First-principles data

| compound | space group | theory | result |
|---|---|---|---|
| YHfAl | P4/nmm | r²SCAN | field gradient Vzz (Al) -0.31 ×10²¹ V/m²; field gradient's asymmetry (Al) 0.00; quadrupole coupling size (Al) 1.09 MHz; highest NQR line (Al) 0.326 MHz |
| GaCr4C2S | P-6m2 | r²SCAN | field gradient Vzz (S) 4.06 ×10²¹ V/m²; field gradient's asymmetry (S) 0.00; quadrupole coupling size (S) 6.82 MHz; highest NQR line (S) 3.41 MHz |